DFT results

Calculations on HoTi₂Ga₄ in I4/mmm with DFT-r2SCAN yield a maximum sphere-projected spin moment ms without 4f moments of 0.75 μB. Calculations on Sm₃CoAlS₇ in P6₃ with DFT-r2SCAN yield a maximum sphere-projected spin moment ms without 4f moments of 2.44 μB and an energy by which the best altermagnetic configuration is favored over the best non-altermagnetic one of -18 meV per magnetic atom. With DFT-r2SCAN, we obtain for hexagonal perovskite Ba₃DyRu₂O₉ a maximum sphere-projected spin moment ms without 4f moments of 1.36 μB and an energy by which the best altermagnetic configuration is favored over the best non-altermagnetic one of -92 meV per magnetic atom.